| Compound | Symmetry | System | Theory | Remark | Result |
|---|---|---|---|---|---|
| Rb<sub>3</sub>Pr<sub>3</sub>P<sub>4</sub>S<sub>16</sub> | P-1 | praseodymium self-interstitial, under the most favorable growth conditions for the defect | r2SCAN+rVV10 with HSE06 band edges | further charges may be stable | E<sub>form</sub> at the VBM (q = -3) 12.47 eV |
| IrNb<sub>3</sub>S<sub>6</sub> | P6<sub>3</sub>22 | - | r2SCAN | - | sulfur electric field gradient (V<sub>zz</sub>) 7.83 ×10²¹ V/m²; electric field gradient asymmetry η at the sulfur nucleus 0.21; magnitude of e²qQ/h at the S site 13.1 MHz; position of the highest-frequency peak in the sulfur NQR spectrum 6.62 MHz |
| MgZnTe<sub>2</sub> | P3m1 | conduction electrons | HSE06 with spin–orbit coupling | - | Seebeck coefficient at room temperature and a carrier concentration of 1e+18 cm⁻³ -253 μV K⁻¹; Seebeck coefficient at room temperature and a carrier concentration of 1e+19 cm⁻³ -94 μV K⁻¹; Seebeck coefficient at room temperature and a carrier concentration of 1e+20 cm⁻³ -26 μV K⁻¹ |
| C<sub>10</sub>H<sub>11</sub>BrN<sub>4</sub> | P-1 | - | r2SCAN+rVV10 shifted to the HSE06 gap | - | n(0) 1.77; electronic part of the relative permittivity (ε<sub>el</sub>) 3.12; n at 589 nm 1.81; static electronic birefringence 0.415; birefringence value (Δn) at λ = 589 nm 0.473; Abbe number V<sub>d</sub> 23 |
| Sc<sub>6</sub>Bi<sub>5</sub>Te | C2/m | - | r2SCAN+rVV10 | - | scandium 3d density of states at the Fermi energy per eV per scandium atom 0.42; bismuth 6s density of states at the Fermi energy per eV per bismuth atom 0.001; bismuth 6p density of states at the Fermi energy per eV per bismuth atom 0.064; tellurium 5s density of states at the Fermi energy per eV per tellurium atom 0.001; tellurium 5p density of states at the Fermi energy per eV per tellurium atom 0.042 |
| Sn<sub>2</sub>HfF<sub>8</sub> | C2/m | - | HSE06+BSE | - | E<sub>B</sub> of the lowest-lying direct exciton 1.190 eV; index of refraction n at a wavelength of 589 nm accounting for electron-hole attraction 1.869 |
| indium arsenate | I4<sub>1</sub>/a | - | LDA | - | volume per atom 10.6 Å3/atom |
| MgCd<sub>2</sub>HgSe<sub>4</sub> | P3m1 | - | PBEsol | - | G<sub>VRH</sub> 14.37 GPa; VRH-averaged elastic modulus E 39.36 GPa; elastic stiffness constant C<sub>11</sub> 71.50 GPa; elastic stiffness constant C<sub>12</sub> 43.78 GPa; elastic stiffness constant C<sub>13</sub> 36.43 GPa |
| RbUSbO<sub>6</sub> | Imma | - | HSE06 | - | theoretical energy gap 3.33 eV |
| NiTaO<sub>4</sub> | I4<sub>1</sub>md | - | PBEsol | - | maximum site-projected spin moment 0.792 Bohr magnetons |
| gamma-tristrontium tungstate | - | - | r2SCAN | - | theoretical energy gap 3.53 eV |
| Ag<sub>4</sub>Au<sub>2</sub>Sn<sub>3</sub> | C2/m | - | r2SCAN | - | ω<sub>p</sub> 5.68 eV; rms Fermi velocity ⟨v_F²⟩^(1/2) 9.50 ×10⁵ m/s; ρ<sub>0λ</sub> product 15.1 ×10⁻¹⁶ Ω m²; minimum plasma frequency 5.11 eV; maximum plasma frequency 6.32 eV; resistivity × MFP along the best axis 12.4 ×10⁻¹⁶ Ω m² |
| Mg<sub>8</sub>Pt<sub>2</sub>Ge | C2/m | - | r2SCAN | - | reflectivity for light of wavelength 450 nm 63 %; reflectivity for light of wavelength 550 nm 63 %; reflectivity for light of wavelength 633 nm 64 %; reflectivity for light of wavelength 650 nm 64 % |
| NiCo<sub>3</sub>Se<sub>8</sub> | C2/m | - | r2SCAN+rVV10 | - | modulus of rigidity (G) 20.9 GPa; modulus of elasticity 56.4 GPa; Poisson coefficient 0.35; density 6.73 g cm⁻³; hydrostatic bulk modulus 52.8 GPa; universal elastic anisotropy index 2.4 |
| NdMn2O5 | Pbam | at 600 K | r2SCAN+U | - | median MFP of heat-carrying phonons 48 nm; median group velocity v<sub>g</sub> of the heat carriers 3.4 km/s; median τ<sub>ph</sub> (heat carriers) 11 ps |
| Nd3InC | Pm-3m | - | r2SCAN with spin–orbit coupling | The undoped crystal's own electrons and holes change the coefficient by 10 μV/K or more up to 10²¹ per cm³ at 300 K, up to 10²¹ at 600 K and up to 10²¹ at 900 K, and the second set's often at heavier doping and lower temperature too. Those values hang on the overlap, and on giving electrons and holes the same relaxation time. r2SCAN can close a real gap. In the DFT code and without spin-orbit coupling, HSE06 gives these bands no gap | intrinsic σ/τ at room temperature 40 ×10¹⁸ per Ω m s; intrinsic σ/τ at 600 K 51 ×10¹⁸ per Ω m s; intrinsic σ/τ at 900 K 64 ×10¹⁸ per Ω m s |
| MgCdSi<sub>2</sub>As<sub>4</sub> | I-4 | - | r2SCAN | - | bulk modulus B 67 GPa |
| LaRh<sub>3</sub>/Si(111) interface | - | - | r2SCAN | - | γ<sub>int</sub> -1.75 J/m^2 |
| F-43m InP(100)/Pca2<sub>1</sub> PtGeSe(010) interface | - | - | r2SCAN+rVV10 | - | W<sub>sep</sub> 1.30 J/m^2; minimum interfacial distance 2.34 Å; interface dipole Δ 0.285 eV |
| C<sub>30</sub>H<sub>32</sub>Cl<sub>2</sub>Cu<sub>2</sub>N<sub>6</sub>O<sub>2</sub>S<sub>2</sub> | C2/m | - | r2SCAN+rVV10 | - | Pugh's ratio B/G 2.12; speed of longitudinal sound waves 4.09 km/s; shear wave velocity 2.20 km/s; average speed of sound 2.46 km/s; θ<sub>Debye</sub> 344 K; amorphous limit of the lattice thermal conductivity 1.0 W/m·K |
| Zr<sub>4</sub>SnSe<sub>10</sub> | - | scandium substituting for zirconium (site 1 of 2) in a sheet, 6.25% Sc doping | HSE06 | doubtful: the k-mesh, or the interpolation on it, may be too coarse | vacuum work function 6.21 eV |
| monoclinic fergusonite lutetium niobate | - | hydrogen interstitial defect | HSE06 | - | transition level ε(+1/0) measured from the VBM 4.05 eV; transition level ε(+1/0) measured down from the CBM 1.17 eV; transition level ε(0/−1) measured from the VBM 4.06 eV; transition level ε(0/−1) measured down from the CBM 1.17 eV |
| CdHgZn2Te4 | Pm | - | SevenNet-l3i5+D3(BJ) (machine-learned potential) | - | bulk modulus B 43 GPa |
| Sr(NH<sub>3</sub>)<sub>2</sub>Br<sub>2</sub> | C2/m | - | r2SCAN with spin–orbit coupling | - | VB spin splitting 0.00 meV; linear-in-k valence-band spin-splitting parameter 0.00 eV Å; spin-orbit-induced spin splitting in the conduction band 0.00 meV; SOC-induced spin-splitting parameter α (conduction band) 0.00 eV Å |